crystal; space group; functional; reflectance (λ = 450 nm) [%]; reflectance (λ = 550 nm) [%]; reflectance (λ = 633 nm) [%]; reflectance (λ = 650 nm) [%]
SrNb7O9; P4/mmm; r2SCAN; 41; 47; 45; 46